{"formula": "ZnI2O6", "sg": "P2_1, monoclinic", "case": "calculated at 600 K", "xc": "r2SCAN meta-GGA", "intragranular κ_lat along the a axis (grain size 100 nm) [W/m-K]": 1.1, "lattice thermal conductivity along the b axis within a single 100 nm grain [W/m-K]": 0.69, "lattice contribution to the thermal conductivity along c within one grain of size 100 nm [W/m-K]": 1.1}
{"formula": "Ru2MgBa3O9", "sg": "P-3m1, trigonal", "case": "calculated at 600 K", "xc": "r2SCAN meta-GGA", "intragranular κ_lat along the a axis (grain size 100 nm) [W/m-K]": 2.6, "lattice thermal conductivity along the b axis within a single 100 nm grain [W/m-K]": 2.6, "lattice contribution to the thermal conductivity along c within one grain of size 100 nm [W/m-K]": 2.4}
{"formula": "CoGaAlO4", "sg": "P41", "case": "at 600 K", "xc": "r2SCAN+U", "intragranular κ_lat along the a axis (grain size 100 nm) [W/m-K]": 6.1, "lattice thermal conductivity along the b axis within a single 100 nm grain [W/m-K]": 6.1, "lattice contribution to the thermal conductivity along c within one grain of size 100 nm [W/m-K]": 6.4}
{"formula": "BaNbSbO6", "sg": "P-31c", "case": "at 300 K", "xc": "r2SCAN meta-GGA", "intragranular κ_lat along the a axis (grain size 100 nm) [W/m-K]": 3.7, "lattice thermal conductivity along the b axis within a single 100 nm grain [W/m-K]": 3.7, "lattice contribution to the thermal conductivity along c within one grain of size 100 nm [W/m-K]": 1.8}
{"formula": "SrMgP2O7", "sg": "P21/c", "case": "at 300 K", "xc": "r2SCAN meta-GGA", "intragranular κ_lat along the a axis (grain size 100 nm) [W/m-K]": 2.0, "lattice thermal conductivity along the b axis within a single 100 nm grain [W/m-K]": 2.0, "lattice contribution to the thermal conductivity along c within one grain of size 100 nm [W/m-K]": 1.7}
{"formula": "Ba3OSe2", "sg": "C2/c, monoclinic", "case": "calculated at 300 K", "xc": "r2SCAN+rVV10", "intragranular κ_lat along the a axis (grain size 100 nm) [W/m-K]": 0.50, "lattice thermal conductivity along the b axis within a single 100 nm grain [W/m-K]": 0.52, "lattice contribution to the thermal conductivity along c within one grain of size 100 nm [W/m-K]": 0.60}
{"formula": "V3MnS8", "sg": "P6_3mc, hexagonal", "case": "calculated at 600 K", "xc": "r2SCAN meta-GGA", "intragranular κ_lat along the a axis (grain size 100 nm) [W/m-K]": 1.6, "lattice thermal conductivity along the b axis within a single 100 nm grain [W/m-K]": 1.6, "lattice contribution to the thermal conductivity along c within one grain of size 100 nm [W/m-K]": 1.4}
{"formula": "Ba6Mg7F26", "sg": "Immm", "case": "at 300 K", "xc": "r2SCAN meta-GGA", "intragranular κ_lat along the a axis (grain size 100 nm) [W/m-K]": 1.4, "lattice thermal conductivity along the b axis within a single 100 nm grain [W/m-K]": 1.0, "lattice contribution to the thermal conductivity along c within one grain of size 100 nm [W/m-K]": 0.92}
{"formula": "BaErCuS3", "sg": "Cmcm", "case": "at 300 K", "xc": "r2SCAN meta-GGA", "intragranular κ_lat along the a axis (grain size 100 nm) [W/m-K]": 3.3, "lattice thermal conductivity along the b axis within a single 100 nm grain [W/m-K]": 1.3, "lattice contribution to the thermal conductivity along c within one grain of size 100 nm [W/m-K]": 1.9}
{"formula": "hexagonal ZnRbF3", "sg": "P6_3/mmc, hexagonal", "case": "calculated at 300 K", "xc": "r2SCAN meta-GGA", "intragranular κ_lat along the a axis (grain size 100 nm) [W/m-K]": 1.7, "lattice thermal conductivity along the b axis within a single 100 nm grain [W/m-K]": 1.7, "lattice contribution to the thermal conductivity along c within one grain of size 100 nm [W/m-K]": 1.7}
{"formula": "BaZnSe2O8", "sg": "R-3, rhombohedral", "case": "calculated at 600 K", "xc": "r2SCAN meta-GGA", "intragranular κ_lat along the a axis (grain size 100 nm) [W/m-K]": 1.2, "lattice thermal conductivity along the b axis within a single 100 nm grain [W/m-K]": 1.2, "lattice contribution to the thermal conductivity along c within one grain of size 100 nm [W/m-K]": 0.89}
{"formula": "SnTb2S5", "sg": "Pbam, orthorhombic", "case": "calculated at 600 K", "xc": "r2SCAN meta-GGA", "intragranular κ_lat along the a axis (grain size 100 nm) [W/m-K]": 1.1, "lattice thermal conductivity along the b axis within a single 100 nm grain [W/m-K]": 1.4, "lattice contribution to the thermal conductivity along c within one grain of size 100 nm [W/m-K]": 2.0}